First-principles data

formula, symmetry, method, valence band edge splitting ΔEv between spin channels [eV], width of the fully spin-polarized energy window above the CBM [eV]
Na3Ce2USe6, C2/m, r2SCAN+rVV10, 1.97, 0.31
NpPaK2O6, "Fm-3m, no. 225", r²SCAN, 1.70, 0.48
ULiCl5, "C2/c, no. 15", r2SCAN+U, 1.30, 0.99
CrV5O12, C2, r2SCAN+U, 1.99, 0.70
DyCrO4, I4122, r2SCAN+U, 2.10, 0.65
MnCuTeO6, "Pc, no. 7", r2SCAN+U, 0.56, 1.06
PtGdSbO6, "P312, no. 149", r²SCAN, 0.04, 0.07
EuFrSb, "P4/nmm, no. 129", r2SCAN+rVV10, 1.10, 0.08
TlMnVCl6, C2, r2SCAN+U+rVV10, 0.48, 1.26
ZnMoF5, P21/c, r2SCAN+U, 2.35, 0.20
Fe2AlO5B, "Pbam, no. 55", r2SCAN+U, 0.44, 0.21
Ca2GdMoO6, P21/c, r2SCAN+U, 1.88, 0.67
C12H16N2NiO8, P-1, r2SCAN+rVV10, 0.42, 0.02